Calculated properties

crystal	space group	theory	result
Ni2C	Pnnm	CHGNet 0.3.0 (machine-learned potential)	unit cell volume (6 atoms) 57.57 Å³; volume per atom 9.596 Å³
Sc2Ir5Ge	Pbam, no. 55	r2SCAN	volume of the conventional unit cell (Z = 2) 240.6 Å³
TlCuF5	C2/c, no. 15	r2SCAN	volume of the unit cell (Z = 4) 403.8 Å³
NiAs-type iron(II) sulfide	-	r2SCAN+rVV10	volume of the conventional unit cell 59.20 Å³; number of atoms in the cell 4
SrZnGe	P63/mmc, no. 194	r2SCAN	conventional cell volume 294.8 Å³; number of atoms in the cell 12
S	Pnnm	r2SCAN+rVV10	unit-cell volume 612.0 Å³; number of atoms in the cell 24
B32 sodium thallide	-	r2SCAN	volume of the unit cell (Z = 8) 420.0 Å³
BaRh2GaAs	I4mm, no. 107	optB88-vdW	conventional cell volume 218.6 Å³; number of formula units Z 2
Cu2Ga2Ge	P-3m1, no. 164	r2SCAN	unit cell volume 77.47 Å³; number of atoms in the cell 5; volume per atom 15.49 Å³
Pd5Hg3	Cmmm, no. 65	r2SCAN	conventional cell volume 269.6 Å³; number of formula units Z 2
PtNb2Se6	C2/m	rev-vdW-DF2	cell volume (18 atoms) 392.1 Å³
Cu2CdSnS4 (copper cadmium tin sulfide)	Pmn21, no. 31	r2SCAN	cell volume (16 atoms) 338.9 Å³
WMoS4	Pmma, no. 51	PET-OMAD-S+D3(BJ) (machine-learned potential)	volume of the unit cell 196.8 Å³; number of formula units Z 2; volume per atom 16.40 Å³
RbTiO(PO4) (rubidium titanyl phosphate)	Pna21, no. 33	HSEsol	volume of the conventional unit cell (64 atoms) 871.0 Å³
SrBaNH	R3m, no. 160	r2SCAN	cell volume (hexagonal axes, Z = 3) 261.3 Å³
Pt3Au	Pm-3m, no. 221	SevenNet-0 (machine-learned potential)	unit cell volume (4 atoms) 65.03 Å³; volume per atom 16.26 Å³
MoOsBe	Pnma, no. 62	r2SCAN	conventional cell volume (Z = 4) 149.0 Å³; volume per atom 12.42 Å³
KCaNiCl6	C2, no. 5	r2SCAN+U+rVV10	unit-cell volume (Z = 2) 494.5 Å³
InGa3BNP4	Cm, no. 8	PET-OMAD-S (machine-learned potential)	unit cell volume (20 atoms) 342.3 Å³
Na6Ba2CdO6	P-31m, no. 162	r2SCAN+rVV10	volume of the unit cell 231.4 Å³; number of formula units Z 1
ZrCu4Al	F-43m, no. 216	PET-MAD-S 1.6 (machine-learned potential)	unit cell volume (24 atoms) 331.8 Å³
LaTe2 (lanthanum ditelluride)	Pmmn, no. 59	r2SCAN	unit-cell volume (6 atoms) 194.0 Å³
MgZnO2	P3m1, no. 156	r2SCAN	unit cell volume 47.23 Å³; number of formula units Z 1
BaSrCa6Se8	Imm2	r2SCAN	volume of the conventional unit cell 907.0 Å³; number of atoms in the cell 32